Computed values

DFT (r2SCAN) predicts that hexagonal LiLaGe (No. 189) has a Re(ε) at 633 nm of 13 and an Im(ε) at 633 nm of 26. r2SCAN+rVV10 gives tetragonal Ba₂Pd₃SnSb₄ (No. 115) a Re(ε) at 633 nm of 1.8 and an Im(ε) at 633 nm of 14. r2SCAN+rVV10 gives tetragonal SrAg₂InSe₄ (No. 121) a Re(ε) at 633 nm of 8.5 and an Im(ε) at 633 nm of 1.9. DFT (r2SCAN) gives Y3Pt8Zn (R3m) a Re(ε) at 633 nm of 9.3 and an Im(ε) at 633 nm of 22. DFT (r2SCAN) gives tetragonal Sr₂ScPd₃Sb₄ (No. 115) a Re(ε) at 633 nm of 6.6 and an Im(ε) at 633 nm of 8.8. DFT (r2SCAN) predicts that tetragonal Y₂MgCo (No. 123) has a Re(ε) at 633 nm of 1.3 and an Im(ε) at 633 nm of 15. DFT (r2SCAN) gives rhombohedral SrY₂Rh₉ (No. 166) a Re(ε) at 633 nm of -14 and an Im(ε) at 633 nm of 29. DFT (r2SCAN) predicts that cubic Zr₇Zn (No. 225) has a Re(ε) at 633 nm of -9.8 and an Im(ε) at 633 nm of 14. DFT (r2SCAN) predicts that orthorhombic LaNi₅Zn₇ (No. 44) has a Re(ε) at 633 nm of -6.2 and an Im(ε) at 633 nm of 20. DFT (r2SCAN) gives monoclinic La₂NiGa₂ (No. 12) a Re(ε) at 633 nm of -1.5 and an Im(ε) at 633 nm of 17. DFT (r2SCAN) gives orthorhombic NbFeCoIr (No. 47) a Re(ε) at 633 nm of 16 and an Im(ε) at 633 nm of 49. r2SCAN+rVV10 gives ThAsTe (P4/nmm) a Re(ε) at 633 nm of 9.4 and an Im(ε) at 633 nm of 5.8. r2SCAN+rVV10 gives orthorhombic La₂SnBi (No. 63) a Re(ε) at 633 nm of 7.5 and an Im(ε) at 633 nm of 14. r2SCAN+rVV10 predicts that hexagonal Ba₂Ni (No. 186) has a Re(ε) at 633 nm of -0.71 and an Im(ε) at 633 nm of 13. DFT (r2SCAN) predicts that rhombohedral Sc₄Ag₃Al (No. 166) has a Re(ε) at 633 nm of -0.14 and an Im(ε) at 633 nm of 12. r2SCAN+rVV10 predicts that trigonal In₂Sn₂Bi (No. 164) has a Re(ε) at 633 nm of -40 and an Im(ε) at 633 nm of 28. DFT (r2SCAN) gives cubic LiRh₂Ge (No. 225) a Re(ε) at 633 nm of 0.39 and an Im(ε) at 633 nm of 16. DFT (r2SCAN) gives cubic Hf₆Rh₇Al₁₆ (No. 225) a Re(ε) at 633 nm of 8.0 and an Im(ε) at 633 nm of 15. DFT (r2SCAN) gives Zr2IrCu (P21/m) a Re(ε) at 633 nm of 0.16 and an Im(ε) at 633 nm of 21. DFT (r2SCAN) gives monoclinic Y₄NiPd (No. 15) a Re(ε) at 633 nm of -2.6 and an Im(ε) at 633 nm of 13. DFT (r2SCAN) gives tetragonal Hf₂AlGe₄ (No. 115) a Re(ε) at 633 nm of 4.0 and an Im(ε) at 633 nm of 26. DFT (r2SCAN) gives orthorhombic Sr₆AgZn₅ (No. 65) a Re(ε) at 633 nm of -4.7 and an Im(ε) at 633 nm of 8.7. DFT (r2SCAN) gives hexagonal Y₃N₂S (No. 194) a Re(ε) at 633 nm of -1.6 and an Im(ε) at 633 nm of 3.8. DFT (r2SCAN) gives Ba2Ir2Ga2B (C2/m) a Re(ε) at 633 nm of 4.4 and an Im(ε) at 633 nm of 13.